Computed values

r2SCAN+rVV10 predicts that Cu2At3 (Imm2) has an absorptive part of the interband relative permittivity at 3 eV of 0.55 and an absorptive part of the interband relative permittivity at 5 eV of 8.4.

mBEEF gives GaAlO2 (R-3m) a volume per atom of 10.4 Å^3/atom.